formula & symmetry & method & result \\
\hline
cubic NiFe & #221 & DFT-LDA & unit-cell volume 21.28 Å³; number of atoms in the cell 2 \\
tetragonal MgYPt₂ & #123 & DFT (PBEsol) & cell volume V 72.58 Å³; number of formula units Z 1 \\
cubic TaAl & #198 & HSE06 hybrid DFT & conventional cell volume 137.2 Å³; number of formula units Z 4 \\
hexagonal Zr₄GaSiC₂ & #187 & AM05 & cell volume V (Z = 1) 129.3 Å³ \\
Pb2SSe & R-3m & DFT (PBEsol) & cell volume (hexagonal axes, 12 atoms) 323.3 Å³ \\
TlAgHg2Cl8 & P-1 & r2SCAN+rVV10 & volume of the unit cell 315.1 Å³; number of formula units Z 1 \\
B2 SnTe & - & optPBE-vdW & unit-cell volume 60.84 Å³; number of atoms in the cell 2; volume per atom 30.42 Å³ \\
trigonal PbHgZn₂Te₄ & #156 & PET-MAD-S 1.6 (machine-learned potential) & unit cell volume (Z = 1) 273.9 Å³ \\